* potassium lanthanum hexacyanoferrate(II) (P-31c), (10-12) surface, terminated by N over N (out of C2N), 2 C (out of C2N) and N: r2SCAN theoretical Eg,surf 2.64 eV
* AgHg2InS4 (110) (I-42m), terminated by a half-occupied layer of Hg2S2 over AgInS2: r2SCAN+rVV10 theoretical Eg,surf 0.22 eV
* SnSiS3 (P21/c), (110) surface, ending in S (out of 3 S) over S, S (out of SnS), Si, Si, S, Sn (out of SnS), 2 S (out of 3 S) and Sn: r2SCAN+rVV10 theoretical Eg,surf 2.03 eV
* ZnMn3O7 (01-15) (R-3), terminated by O over O, Zn, O (out of MnO2), MnO (out of MnO2), Mn, O and MnO: r2SCAN+U theoretical Eg,surf 1.14 eV
* M-fergusonite lutetium niobate (010), terminated by 2 O over Lu: r2SCAN theoretical Eg,surf 4.09 eV
* Cu2HgSiS4 (Pmn21), (110) surface, ending in HgS over CuS: r2SCAN theoretical Eg,surf 0.74 eV
* β-lithium metatitanate (001) (C2/c), terminated by a half-occupied layer of Li over 3 O: r2SCAN theoretical Eg,surf 3.56 eV
* HfMo2O8 (P-3m1), (0001) surface, ending in O over Mo: r2SCAN+rVV10 theoretical Eg,surf 3.76 eV